DFT results

Crystal  Symmetry  Method  Volume scaling exponent of the magnetic moment  Bulk modulus (K) [GPa]
MnCo4Ga3  Pmmm  r²SCAN  1.46  168
CaY12Ni6  Im-3, no. 204  r²SCAN  -1.40  48.3
La3Co4Ge4  I-43m, no. 217  r²SCAN  2.42  95.6
Mn2Fe2IrPtAl2  P-4m2, no. 115  r²SCAN  0.86  160
MnCo  Pm-3m, no. 221  r²SCAN  0.26  204
CrPd6Zn  P4/mmm, no. 123  r²SCAN  0.70  169
Ba3CaIr2O9  P-3m1  r²SCAN  0.10  141
ZrTiPdAg  P4mm, no. 99  r²SCAN  7.15  124